Computed values

When BaPd2As (space group I4_1/amd) is calculated with r²SCAN+rVV10, the Ba 5p PDOS per atom integrated over occupied states is 6.0, the normalized first moment of the occupied Ba 5p projected density of states about EF is -13.70 eV, the Pd 4d PDOS per atom integrated over occupied states is 9.4, the normalized first moment of the occupied Pd 4d projected density of states about EF is -2.71 eV, the As 4s PDOS per atom integrated over occupied states is 1.6 and the normalized first moment of the occupied As 4s projected density of states about EF is -11.10 eV.

We ran DFT-PBEsol on Ga3NAs2 (space group I-4m2) (+1.5% (001) biaxial strain) and found that its E_strain is 3.589 meV/atom and its average in-plane stress (σxx + σyy)/2 (tensile > 0) is 2.079 GPa.

When Yb2O2S (space group P-3m1) (at 6 GPa) is calculated with SG4, the V/N is 14.4 Å3/atom.

We ran DFT-r2SCAN on HfCuAs2 (space group P4/nmm) and found that its optical absorption per unit volume of a small spherical particle in water between 400 and 700 nm is 13 μm²/μm³ and its optical absorption per unit volume of a small spherical particle in water between 700 and 1350 nm is 4.3 μm²/μm³.

When Y2AlSi2 (space group Immm) (+0.5% (001) biaxial strain) is calculated with DFT-r2SCAN, the DOS within ~0.2 eV of EF is 0.458 states/eV per atom, the E_strain is 0.564 meV/atom and the average in-plane stress (σxx + σyy)/2 (tensile > 0) is 0.892 GPa.

We ran DFT-HSE06 on As_{Si} in ZrPtSi (space group Pnma) (substitution level 1/8) and found that its calculated HOMO-LUMO gap is 0.000 eV.

We ran r²SCAN+U+rVV10 on FeSnSe2O6 (space group P1) and found that its calculated density is 3.84 g/cm^3 and its formation energy with respect to competing phases is 262 meV/atom.

We ran DFT-r2SCAN on AgHfTeO6 (space group C2/c) and found that its hole effective mass along a direction 11° from [101] is 1.8 m₀, its b-axis hole mass mh,b is 3.7 m₀ and its hole effective mass along a direction 21° from [10−1] is 4.4 m₀.

When Mg2HgTe3 (space group Cc) (T = 300 K) is calculated with r²SCAN+rVV10, the lattice thermal conductivity along the a axis within a single 100 nm grain is 0.70 W/mK, the phonon thermal conductivity in the b direction inside one 100 nm grain is 0.58 W/mK and the intragranular κ_lat along the c axis (grain size 100 nm) is 0.80 W/mK.

When LaMgIrIn3 (space group Pmma) is calculated with DFT-r2SCAN, the total DOS at the Fermi energy calculated with SOC is 0.42 per eV per atom.

We ran r²SCAN+rVV10 on SnSiSe3 (space group P-31m) and found that its plasma frequency is 2.40 eV, its rms electron group velocity at EF is 3.82 ×10⁵ m/s, its electrical resistivity times electron MFP is 38.1 ×10⁻¹⁶ Ω m², its minimum plasma energy ħω_p is 2.26 eV, its largest principal plasma frequency is 2.47 eV and its electrical resistivity times electron mean free path (ρ·λ) for transport along the best axis is 37.3 ×10⁻¹⁶ Ω m².

When Ag7Ge (space group Fm-3m) is calculated with DFT-PBEsol, the DOS within ~0.2 eV of EF is 0.271 states/eV per atom.

We ran r²SCAN+SOC on Hf3Zr3VBi2 (space group P-62m) and found that its heat of formation is -0.24 eV/atom.

When FrPuSbO6 (space group C2/m) is calculated with DFT-r2SCAN, the energy above the ground-state hull is 20 meV/atom, the calculated density is 7.37 g/cm^3 and the formation energy E_f calculated with spin–orbit coupling (SOC) is -2.202 eV/atom.

When As vacancy in Na8GeAs4 (space group Fd-3m) (in the growth that favours it most) is calculated with r²SCAN with HSE06 band edges, the midgap formation energy is 0.87 eV.

When CsYZnSe3 (space group Cmcm) (at the r2SCAN+rVV10 geometry) is calculated with HISS, the calculated Eg (direct) is 3.53 eV. When it is measured, the optical gap is 2.29 eV (orthorhombic, (001) face).